We ran r²SCAN on hexagonal Pt₂RhSn₃Y₃ (space group P6̄2m, No. 189) and found that its hull distance is 0.0 meV atom⁻¹, its atomisation energy per atom is 5.47 eV per atom, its density of states at the Fermi level is 0.39 per eV per atom, its unrenormalised electronic heat capacity coefficient is 8.28 mJ/(mol K²), its density is 9.64 g/cc and its formation enthalpy with spin-orbit coupling is -1.133 eV per atom.
We ran r2SCAN+rVV10 on amorphous Ti80Nb20 oxide (remark: a learned potential made the glass) and found that its S_vib at T = 300 K is 2.10 k_B per atom and its E_ZPE is 73.9 meV atom⁻¹.
When tetragonal AuIn₄Ni (space group P4/mmm, No. 123) is calculated with PBEsol+DMFT, the γel is 5.274 mJ/(mol K²).
We ran r²SCAN on cubic AlMoTaTi (space group F4̄3m, No. 216) and found that its lowest q = 0 optical phonon frequency ν_opt (minus sign if imaginary) is 165.4 cm⁻¹, its mean coefficient of linear thermal expansion at T = 300 K is 6.527 ppm/K, its Grüneisen parameter at 300 K is 1.518, its isobaric heat capacity at 300 K is 92.88 J/(mol K) and its entropy S at T = 298.15 K is 114.92 J/(mol K).
We ran r²SCAN on triclinic F₄SnZn (space group P1̄, No. 2) and found that its CV,m at 50 K is 34.8 J/(mol K), its CV,m at 100 K is 76.8 J/(mol K), its CV,m at 200 K is 118.8 J/(mol K), its CV,m at 298 K is 133.8 J/(mol K), its CV,m at 600 K is 145.2 J/(mol K) and its CV,m at 1000 K is 148.2 J/(mol K).
When monoclinic CrCsS₄Sr (space group P2₁/m, No. 11) is calculated with r2SCAN+rVV10, the hull distance is 111 meV atom⁻¹, the atomisation energy per atom is 4.05 eV per atom, the density of states at the Fermi level is 0.37 per eV per atom, the unrenormalised electronic heat capacity coefficient is 6.02 mJ/(mol K²) and the density is 3.48 g/cc.
We ran PBEsol+DMFT on trigonal S₃SeV₂ (space group P3m1, No. 156) (lattice fixed to that of Cr₂S₃Se) and found that its γel is 23.100 mJ/(mol K²).
When orthorhombic B₂CrFe₃ (space group Fmm2, No. 42) is calculated with r²SCAN, the hull distance is 95 meV atom⁻¹, the atomisation energy per atom is 5.15 eV per atom, the density of states at the Fermi level is 0.56 per eV per atom, the unrenormalised electronic heat capacity coefficient is 7.92 mJ/(mol K²) and the density is 7.27 g/cc.
When orthorhombic barium tetratitanate (BaTi₄O₉) (space group Pmmn, No. 59) is calculated with r²SCAN, the CV,m at 50 K is 41 J/(mol K), the CV,m at 100 K is 106 J/(mol K), the CV,m at 200 K is 209 J/(mol K), the CV,m at 298 K is 263 J/(mol K), the CV,m at 600 K is 322 J/(mol K) and the CV,m at 1000 K is 339 J/(mol K).
When 3R-niobium disulfide (NbS2) (space group R3m, No. 160) is calculated with r2SCAN+rVV10, the CV,m at 50 K is 9.9 J/(mol K), the CV,m at 100 K is 30.6 J/(mol K), the CV,m at 200 K is 56.4 J/(mol K), the CV,m at 298 K is 65.4 J/(mol K), the CV,m at 600 K is 72.3 J/(mol K) and the CV,m at 1000 K is 73.8 J/(mol K).
When orthorhombic CaGaMg₂ (space group Cmcm, No. 63) is calculated with r²SCAN, the hull distance is 0.0 meV atom⁻¹, the atomisation energy per atom is 2.39 eV per atom, the density of states at the Fermi level is 0.48 per eV per atom, the unrenormalised electronic heat capacity coefficient is 4.52 mJ/(mol K²) and the density is 2.72 g/cc.
We ran r²SCAN on W–Si metallic glass (64 at.% W and 36 at.% Si) (remark: a learned potential made the glass) and found that its S_vib at T = 300 K is 3.73 k_B per atom and its E_ZPE is 38.6 meV atom⁻¹.
We ran r2SCAN+rVV10 on a-B₀.₅₆Ca₀.₃₈Al₀.₀₆Ox (remark: a learned potential made the glass) and found that its S_vib at T = 300 K is 1.84 k_B per atom and its E_ZPE is 103 meV atom⁻¹.
We ran PBEsol+DMFT on trigonal Se₃Te₃TiZr₂ (space group P3m1, No. 156) (under an applied pressure of 4.5 GPa) and found that its γel is 6.345 mJ/(mol K²).
When Ni7Pd9 (space group I4/mmm) is calculated with PBEsol+DMFT, the γel is 214.4 mJ/(mol K²).
When 1T-titanium disulfide (TiS2) is calculated with r2SCAN+rVV10, the CV,m at 50 K is 12.0 J/(mol K).